compound; space group; case; theory; remark; result
silicon; -; interstitial F (F_i) diffusion, q=+1; RPA+ on r2SCAN's orbitals; "At the lowest form or the saddle a carrier is only weakly bound, and spreads over much of the supercell; r2SCAN's gap at that k-point is only 0.23 eV in one structure, and the RPA is unsure at small gaps; not checked against measurements"; migration barrier (in all three dimensions) 1.87 eV
AlAs; -; Zn migration by the interstitial mechanism, zinc-blende, charge +2; CCSD(T) embedded in RPA+; -; migration barrier (in all three dimensions) 0.69 eV
strontium titanate; -; interstitial Cl (Cl_i) diffusion, tetragonal, q=-1; RPA+ on HSE06's orbitals; this method missed its lab check; migration barrier (in all three dimensions) 1.68 eV
MoS2; -; Ni migration by the interstitial mechanism, bulk 2H, charge 0; HSE06; this method missed its lab check; migration barrier (within the (0 0 1) plane) 1.16 eV
Al2O3; -; Sb migration by the interstitial mechanism, corundum, charge -1; HSE06; "In r2SCAN a form with the displaced host atom further from the guest, or the host further rearranged, lies up to 0.2 eV below the lowest compact form; this method missed its lab check"; migration barrier (in all three dimensions) 1.04 eV
zinc selenide; -; diffusion of Zn-site Al via Zn vacancies, q=-1; HSE06; -; "migration barrier (in all three dimensions) 1.52 eV; top of the highest hop in which the guest moves 1.52 eV"
BN; -; Ag migration by the interstitial mechanism, hexagonal, charge +1; HSE06; this method missed its lab check; migration barrier (within the (0 0 1) plane) 0.03 eV
Be2Ge2AsP3; C2, monoclinic; Be vacancy diffusion, ion charge: 2, path: the easiest; r2SCAN on a learned potential's paths; -; migration barrier 2.13 eV
beryllium oxide; P63mc, hexagonal; interstitial Hf (Hf_i) diffusion, wurtzite, q=+2; HSE06; -; migration barrier (within the (0 0 1) plane) 2.14 eV
indium oxide; -; interstitial Mg (Mg_i) diffusion, bixbyite, q=+2; RPA+ on HSE06's orbitals; this method missed its lab check; migration barrier (in all three dimensions) 1.11 eV
Sc2O3; Ia-3; Au migration by the interstitial mechanism, bixbyite, charge +1; HSE06; -; migration barrier (in all three dimensions) 1.16 eV
gallium antimonide; -; interstitial Co (Co_i) diffusion, q=+1, unpaired electrons: 2; r2SCAN; The search reached its limit of time before it had tried every likely hop, so a lower path is likelier than usual; migration barrier (in all three dimensions) 0.43 eV
aluminum nitride; -; interstitial La (La_i) diffusion, q=+3; r2SCAN; In r2SCAN a form with the displaced host atom further from the guest, or the host further rearranged, lies up to 1.0 eV below the lowest compact form; "migration barrier (within the (0 0 1) plane) 1.63 eV; upper bound on the migration barrier (in all three dimensions) 1.79 eV"
potassium trisulfide; Cmc21, orthorhombic; interstitial K (K_i) diffusion, ion charge: 1, path: the easiest; HSE06 on a learned potential's paths; -; migration barrier 0.20 eV
SiGe; F-43m; Co migration by the interstitial mechanism, ordered zinc-blende, charge +1, unpaired electrons: 2; r2SCAN; -; migration barrier (in all three dimensions) 0.72 eV
yttrium oxide; -; interstitial Al (Al_i) diffusion, bixbyite, q=+3; RPA+ on HSE06's orbitals; this method missed its lab check; migration barrier (in all three dimensions) 1.87 eV
zinc telluride; -; interstitial O (O_i) diffusion, q=0; RPA+ on HSE06's orbitals; this method missed its lab check; migration barrier (in all three dimensions) 0.97 eV
BaRu2O6; P-31m, trigonal; Ba vacancy diffusion, ion charge: 2, path: the easiest; r2SCAN on a learned potential's paths; -; migration barrier 2.15 eV